Computed values

r2SCAN+rVV10 gives tetragonal BaSrIn$_4$I$_8$ (space group #82) a net moment of 0.00 μB/formula unit. r2SCAN+rVV10 predicts that monoclinic Ge$_2$Si$_3$Se$_5$ (space group #4) has a net moment of 0.00 μB/formula unit. PBE+U predicts that orthorhombic PbBi$_2$V$_2$O$_9$ (space group #36) has a net moment of 0.00 μB/formula unit. r2SCAN+rVV10 gives Ca6Sb2Te3 (space group C2/m) a net moment of 0.00 μB/formula unit. r2SCAN gives monoclinic Ti$_6$Nb$_3$Zn (space group #11) a net moment of 0.00 μB/formula unit. r2SCAN+rVV10 gives rhombohedral PbF$_4$ (lead tetrafluoride) (space group #167) a net moment of 0.00 μB/formula unit. rev-vdW-DF2 predicts that cubic IrAl$_2$ (space group #225) has a net moment of 0.00 μB/formula unit. SOGGA11 gives monoclinic MnPdO$_4$ (space group #14) a net moment of 0.00 μB/formula unit. HISS predicts that DyAl3 (space group Pm-3m) (remark: other calculations of this phase find no net moment) has a net moment of 4.25 μB/formula unit. r2SCAN predicts that rhombohedral RbNaMg$_2$F$_6$ (space group #146) has a net moment of 0.00 μB/formula unit. r2SCAN+rVV10 gives cubic CoAsS (cobalt sulfarsenide) (space group #198) a net moment of 0.00 μB/formula unit. r2SCAN predicts that CsCl-type ScCu has a net moment of 0.00 μB/formula unit.